Simulation summary

| crystal | symmetry | functional | remark | total magnetic moment per atom [μB/atom] |
|---|---|---|---|---|
| LuZrGe | I4/mmm | r2SCAN | - | 0.00 |
| NdScTe3 | Cmcm | r2SCAN | 4f moments left out | 0.00 |
| NbO2(NO3) | P2_1/m | r²SCAN+rVV10 | - | 0.00 |
| IrO3 (iridium(VI) oxide) | Cmcm | vdW-DF3-opt2 | - | 0.00 |
| antifluorite diberyllium boride | - | r2SCAN | - | 0.00 |
| CsK4Br5 | I4/mmm | r²SCAN+rVV10 | - | 0.00 |
| LiAcAsH | P-6m2 | HSE06 | - | 0.00 |
| BaSrTh2O6 | R3 | r2SCAN | - | 0.00 |
| Gd2CuGe6 | C2/m | r²SCAN+rVV10 | - | 0.00 |
| Fe4Pt2NiPdB4 | Amm2 | PBE | - | 0.73 |
| Mo3Al8 | C2/m | PBE | - | 0.00 |
| cubic calcium zirconium hexafluoride | Fm-3m | HSE06 | - | 0.00 |